Computed values

According to derived from AMSET without the carriers' screening of phonons (r2SCAN's bands fitted to HSE06's, with spin-orbit coupling), and from the phonons' Boltzmann equation (r2SCAN+rVV10), monoclinic BiRuTe in P21/c has an n-type zT_max at 600 K with κ_lat extrapolated from 300 K of 0.283.